Calculated properties

r²SCAN gives LaNi2As2 in I4/mmm a quadrupole coupling size (Ni) of 5.96 MHz, a highest NQR line (Ni) of 2.98 MHz, a field gradient Vzz (As) of 14.5 ×10²¹ V/m², a field gradient's asymmetry (As) of 0.00, a quadrupole coupling size (As) of 109 MHz and a highest NQR line (As) of 54.6 MHz.
r²SCAN gives SrRh4As3 in P4/mmm, #123 a bulk modulus of 108 GPa.
r²SCAN+rVV10 gives Fm-3m Ir(111) on Fd-3m Ge(111) (remark: this method failed a lab check: work of separation) a work of separation of 2.89 J/m².
r²SCAN gives PdZn2In in Cmcm, #63 a mean Bader basin volume (Pd) of 18.8 Å³, a mean Bader basin volume (Zn) of 15.0 Å³ and a mean Bader basin volume (In) of 19.2 Å³.